DFT-r2SCAN run on MnTiN2 in I41/amd finished: incompressibility = 219 GPa
DFT-r2SCAN run on Sc-Rh-Ga-Sn compound Sc₃RhGa₃Sn₂ in P6̄2m finished: incompressibility = 89 GPa
DFT-HSE06 run on La₃ScO (lanthanum scandium oxide) in Pm3̄m finished: incompressibility = 57 GPa
r2SCAN+rVV10 run on Ta₃S₂ (tantalum sulfide) in I4/mmm finished: incompressibility = 82 GPa
DFT-r2SCAN run on Sc₆Ga₂O (scandium gallium oxide) in Fm3̄m finished: incompressibility = 86 GPa
DFT-r2SCAN run on Y₃O₃S in R3̄ finished: incompressibility = 113 GPa
r2SCAN+rVV10 run on CaAl₂Se₄ (calcium aluminum selenide) in I422 finished: incompressibility = 40 GPa
DFT-r2SCAN run on CaHgO₂ (calcium mercury oxide) in R3̄m finished: incompressibility = 77 GPa
DFT-r2SCAN run on Sr-Pt-Cu compound SrPt₂Cu₃ in P6/mmm finished: incompressibility = 123 GPa
CHGNet 0.3.0 (machine-learned potential) run on Nb₂MoWO₁₀ (niobium molybdenum tungsten oxide) in P4̄m2 finished: incompressibility = 45 GPa
EAM (force field) run on TiCu2Al in P2/m finished: incompressibility = 81 GPa
HSE06+D3(BJ) run on W₂Mo₂SeS₇ in P1 finished: incompressibility = 75 GPa